Task: estimate the derived from HSE06, and from the study of self-trapping (r2SCAN, with the carrier's self-interaction removed), with any spin-orbit correction result for ZrNbO4F [P2221].
Answer: computed bandgap with any SOC correction, minus the depth of the electron polaron level 3.12 eV